Simulation summary

Sc4Fe2AlSi3 (space group Cm) / DFT-r2SCAN / magnetic moment 0.0 μB/atom
KH2AsO2 (space group Imm2) / DFT-HSE06 / magnetic moment 0.0 μB/atom
AgCNi3 (space group Pm-3m) / DFT (LDA) / magnetic moment 0.0 μB/atom
SbNTeO7 (space group C2) / DFT-r2SCAN / magnetic moment 0.0 μB/atom
TiTl2O3 (space group P21/m) / DFT-PBE / magnetic moment 0.0 μB/atom
PoTe2 (space group P-3m1) / r2SCAN+rVV10 / magnetic moment 0.0 μB/atom
MnVO4 (space group Cm) / r2SCAN+U / magnetic moment 0.7 μB/atom
LaAsS (space group Pnma) / r2SCAN+rVV10 / magnetic moment 0.0 μB/atom